Calculated properties

When Am4OBr6 (space group P6_3mc) is calculated with r2SCAN+rVV10, the isochoric specific heat at 298 K is 0.181 J/(g K).
We ran r²SCAN on Rb4Mg2SnSi (space group Amm2) and found that its formation energy is -0.12 eV per atom.
When wurtzite copper hydride is calculated with r2SCAN + SOC (remark: The undoped crystal's own electrons and holes change the coefficient by 10 μV/K or more up to 10¹⁸ per cm³ at 600 K and up to 10¹⁹ at 900 K, and the second set's often at heavier doping and lower temperature too. Those values hang on the gap, and on giving electrons and holes the same relaxation time. r2SCAN usually makes a gap too narrow. HSE06 gives these bands a gap of 1.46 eV), the undoped Seebeck coefficient with scattering by density of states (600 K) is -311 μV/K and the undoped Seebeck coefficient with scattering by density of states (900 K) is -285 μV/K.
We ran r²SCAN on RbOH·H2O (space group P2_1/c) and found that its electron density of states mass is 0.45 m_e, its effective density of conduction states at 300 K is 7.6e+18 per cm³, its distance to the next conduction band is 2.29 eV, its hole mass is 8.0 m_e, its hole density of states mass is 8.2 m_e and its effective density of valence states at 300 K is 5.9e+20 per cm³.
When LaY2AlC (space group P4/mmm) is calculated with r²SCAN, the states at the Fermi level is 0.29 per eV per atom.
When Rb2Ag2HfTe4 (space group C222) is calculated with r2SCAN+rVV10, the electron density of states mass is 0.57 m_e, the effective density of conduction states at 300 K is 1.1e+19 per cm³, the distance to the next conduction band is 0.54 eV, the hole mass is 0.74 m_e, the hole density of states mass is 0.78 m_e and the effective density of valence states at 300 K is 1.7e+19 per cm³.
When Co5Si6 (space group Immm) is calculated with PET-OMat-S (machine-learned potential), the bulk modulus is 186 GPa.
When Nb3Fe8Zn (space group P3m1) is calculated with PBEsol+DMFT at 600 K with a fixed double counting, the magnetic ions' share of the states at the poorer edge of the gap by DMFT, taken as 0 if there is no gap or a wide band sets it is 0.00 %.
We ran r2SCAN with HSE06 band edges on Sn on Bi's site in BiB2O4F (space group P32) and found that its zero phonon line (electron capture at charge 0) is 3.32 eV, its relaxation energy (electron capture at charge 0) is 1.37 eV, its mean phonon energy (electron capture at charge 0) is 72 meV, its lower bound on the Huang Rhys factor (electron capture at charge 0) is 19.0, its classical barrier to nonradiative capture (electron capture at charge 0) is 0.69 eV and its emission peak if radiative (electron capture at charge 0) is 1.94 eV.
When HfSSe (space group C2/m) is calculated with rev-vdW-DF2, the hole mass (harmonic mean over directions) is 0.269 m_e.
When Pd15Zn4Bi (space group P4/mmm) is calculated with r²SCAN, the colour CIELAB (L*) is 83, the colour CIELAB (a*) is -1, the colour CIELAB (b*) is 2 and the colour CIELAB (C*) is 2.
When CaRh6SiSb3 (space group P-6m2) is calculated with r²SCAN, the absorption of a small sphere in water (400 to 700 nm) is 14 μm²/μm³ and the absorption of a small sphere in water (700 to 1350 nm) is 4.7 μm²/μm³.
We ran r2SCAN+rVV10 on the (110) surface of CdSb2 (space group I4122) (ending in half a plane of Cd over 2 Sb, from the bulk band edges) and found that its surface ionization energy is 4.71 eV.
When holes in Na2MgAlF7 weberite is calculated with r2SCAN + SOC (remark: The holes are so heavy that they may hop rather than move in bands, which the calculation assumes), the highest power factor over relaxation time (300 K) is 10 ×10¹⁰ W/(m K² s), the highest power factor over relaxation time (600 K) is 9.7 ×10¹⁰ W/(m K² s) and the highest power factor over relaxation time (900 K) is 8.3 ×10¹⁰ W/(m K² s).
We ran r2SCAN + SOC on holes in orthorhombic palladium disulfide (remark: The undoped crystal's own electrons and holes change the coefficient by 10 μV/K or more up to 10¹⁹ per cm³ at 300 K, up to 10²⁰ at 600 K and up to 10²⁰ at 900 K, and the second set's often at heavier doping and lower temperature too. Those values, of which some even have their sign reversed, hang on the gap, and on giving electrons and holes the same relaxation time. r2SCAN usually makes a gap too narrow. HSE06 gives these bands a gap of 0.86 eV) and found that its Seebeck coefficient at 600 K (doping 1e+18 per cm³) is -31 μV/K, its Seebeck coefficient at 600 K (doping 1e+19 per cm³) is -12 μV/K, its Seebeck coefficient at 600 K (doping 1e+20 per cm³) is 112 μV/K and its Seebeck coefficient at 600 K (doping 1e+21 per cm³) is 53 μV/K.
When Sc3GaAl2N6 (space group Cm) (-0.8% uniaxial strain parallel to [001]) is calculated with BLYP, the mean electron effective mass is 0.83 electron masses.
When Mg4ZnS3Se2 (space group Cm) is calculated with PET-OMAD-S (machine-learned potential), the volume is 23.2 Å³ per atom.
We ran r²SCAN on NaH2PO4·2H2O (space group P212121) and found that its gap slope with pressure is 153 meV/GPa, its theoretical gap slope with log volume is -3.84 eV, its theoretical least direct gap slope with log volume is -3.84 eV and its hydrostatic bulk modulus is 25.0 GPa.
When Im-3m W(111) on I4/mmm MoSi2(110) is calculated with r2SCAN+rVV10, the work of separation is 4.60 J/m², the shortest distance across is 2.37 Å and the contact potential is 0.0604 eV.
We ran PET-OMAD-S (machine-learned potential) on A15 Ti3Pt ((111) in-plane biaxial strain of -1%) and found that its lowest optical phonon at the zone centre (negative if imaginary) is 122.0 cm⁻¹.
When an Al dopant on a C site (Al_C) in B2CS (space group I-42d) is calculated with r2SCAN with HSE06 band edges, the zero phonon line (hole capture at charge -1) is 1.39 eV, the relaxation energy (hole capture at charge -1) is 0.26 eV, the mean phonon energy (hole capture at charge -1) is 85 meV, the lower bound on the Huang Rhys factor (hole capture at charge -1) is 3.1, the classical barrier to nonradiative capture (hole capture at charge -1) is 1.23 eV and the emission peak if radiative (hole capture at charge -1) is 1.13 eV.
We ran r2SCAN+rVV10 on Cu2HfSe3 (space group P2_1/m) and found that its bulk over shear modulus is 1.80, its longitudinal sound speed is 2.88 km/s, its transverse sound speed is 1.63 km/s, its mean sound speed is 1.81 km/s, its Debye temperature is 194 K and its minimum lattice thermal conductivity is 0.44 W/(m K).
When ZnO(11-20) [P6_3mc] on top of Bi2TeO6(010) [Cmce], coincidence cell 2 is calculated with r2SCAN+rVV10 with HSE06 band edges, the valence offset (film less substrate) is -0.308 eV and the conduction offset (film less substrate) is -0.753 eV.
We ran r2SCAN+DMFT at 600 K on TlRhO3 (space group Fd-3m) (double counting: following, bands: r2scan, kelvin: 600) and found that its magnetic ions' share of the states at the poorer edge of the gap by DMFT, taken as 0 if there is no gap or a wide band sets it is 0.00 %.